{"formula": "NaLiCdGe", "sg": "Pnma", "xc": "r2SCAN", "unit cell volume (Z = 4) [Å³]": 336.5}
{"formula": "Pr2ZnO4", "sg": "I4/mmm", "xc": "PBEsol", "unit cell volume [Å³]": 185.7, "number of formula units Z": 2, "volume per atom [Å³]": 13.27}
{"formula": "Sr3SiO5", "sg": "I4/mcm", "xc": "PBEsol", "volume of the unit cell (Z = 4) [Å³]": 501.2, "volume per atom [Å³]": 13.92}
{"formula": "InGaAl2N4", "sg": "R3m", "xc": "SevenNet-0 (machine-learned potential)", "cell volume V (hexagonal axes) [Å³]": 292.2, "number of formula units Z": 3}
{"formula": "Y5AlGe2", "sg": "Ama2", "xc": "r2SCAN", "conventional cell volume (32 atoms) [Å³]": 833.6}
{"formula": "Fr2NaPuI6", "sg": "Fm-3m", "xc": "r²SCAN+rVV10", "unit cell volume (Z = 4) [Å³]": 1839}
{"formula": "PtPdPb4", "sg": "P4/mmm", "xc": "PET-OMAD-S (machine-learned potential)", "volume of the conventional unit cell [Å³]": 150.6, "number of formula units Z": 1}
{"formula": "YAuSi", "sg": "P63mc", "xc": "r2SCAN", "unit cell volume (Z = 2) [Å³]": 123.9}
{"formula": "K3NaMg2Ge2O8", "sg": "Pca21", "xc": "r²SCAN+rVV10", "cell volume V [Å³]": 927.4, "number of formula units Z": 4}
{"formula": "Pd2BiSb", "sg": "P-6m2", "xc": "vdW-DF-cx", "volume of the unit cell [Å³]": 85.25, "number of atoms in the cell": 4}
{"formula": "BeTlBr3", "sg": "C2/m", "xc": "r2SCAN", "cell volume V [Å³]": 593.9, "number of atoms in the cell": 20}
{"formula": "Bi2Se2BrCl", "sg": "Pm", "xc": "r²SCAN+D3(BJ)", "unit cell volume [Å³]": 186.4, "number of formula units Z": 1}
{"formula": "Ca3CuZn8", "sg": "R3m", "xc": "r2SCAN", "cell volume (hexagonal axes) [Å³]": 649.4, "number of formula units Z": 3}
{"formula": "AgIn27As27I", "sg": "R3", "xc": "HSEsol", "unit cell volume (hexagonal axes, 168 atoms) [Å³]": 4679, "volume per atom [Å³]": 27.85}
{"formula": "Zr4Ti2NbBi", "sg": "Amm2", "xc": "r2SCAN", "unit-cell volume [Å³]": 339.5, "number of atoms in the cell": 16}
{"formula": "Ti3RuCd2", "sg": "P4/mmm", "xc": "MACE-MPA-0 (machine-learned potential)", "remark": "doubtful: it relaxed to a cell whose proportions differ from the given one's by over 8%", "unit cell volume [Å³]": 105.3, "number of formula units Z": 1, "volume per atom [Å³]": 17.55}
{"formula": "Rb2AgPuBr6", "sg": "P21/c", "xc": "r²SCAN+U", "conventional cell volume [Å³]": 699.6, "number of formula units Z": 2}
{"formula": "RaMnBi2", "sg": "I4/mmm", "xc": "r²SCAN+rVV10", "volume of the unit cell (Z = 4) [Å³]": 545.9, "volume per atom [Å³]": 34.12}
{"formula": "K3Au3As2", "sg": "P-3m1", "xc": "r²SCAN+rVV10", "unit-cell volume [Å³]": 276.8, "number of atoms in the cell": 8}
{"formula": "Ga2AlAs3", "sg": "C222", "xc": "PET-OMat-S (machine-learned potential)", "volume of the conventional unit cell [Å³]": 569.4, "number of atoms in the cell": 24}
{"formula": "Pb7S2Se2Te3", "sg": "R-3m", "xc": "PBEsol", "cell volume V (hexagonal axes, 42 atoms) [Å³]": 1243}
{"formula": "cobalt phosphoselenide (CoPSe)", "sg": "P21/c", "xc": "r2SCAN", "conventional cell volume [Å³]": 178.2, "number of atoms in the cell": 12}
{"formula": "VCuZn2", "sg": "P4/mmm", "xc": "r2SCAN", "remark": "not the ground state; doubtful", "cell volume V (4 atoms) [Å³]": 54.24}
{"formula": "Nb2RhCu3Al2", "sg": "P3m1", "xc": "r2SCAN", "conventional cell volume (8 atoms) [Å³]": 116.7}
{"formula": "MoWV8", "sg": "P-1", "xc": "r2SCAN", "unit cell volume [Å³]": 137.4, "number of formula units Z": 1}
{"formula": "Si4GeSn3", "sg": "P2", "xc": "GFN1-xTB (tight binding)", "unit cell volume [Å³]": 198.3, "number of atoms in the cell": 8}
{"formula": "ZrSiC2", "sg": "R3m", "xc": "MACE-MPA-0 (machine-learned potential)", "conventional cell volume (hexagonal axes) [Å³]": 161.3, "number of atoms in the cell": 12, "volume per atom [Å³]": 13.44}
{"formula": "PdPt2In2Ga", "sg": "Cmmm", "xc": "r²SCAN+rVV10", "cell volume (Z = 2) [Å³]": 232.9}
{"formula": "FePt3Ni8", "sg": "P2/m", "xc": "PET-OMat-S (machine-learned potential)", "cell volume [Å³]": 146.0, "number of atoms in the cell": 12}
{"formula": "YFe4P2", "sg": "P42/mnm", "xc": "PBE", "cell volume (Z = 2) [Å³]": 177.8}
{"formula": "aluminum (Al)", "sg": "Fm-3m", "xc": "rev-vdW-DF2", "volume of the conventional unit cell (4 atoms) [Å³]": 65.80}
{"formula": "Ag2CdSiSeS3", "sg": "Cm", "xc": "HSE06", "cell volume V [Å³]": 372.6, "number of atoms in the cell": 16, "volume per atom [Å³]": 23.29}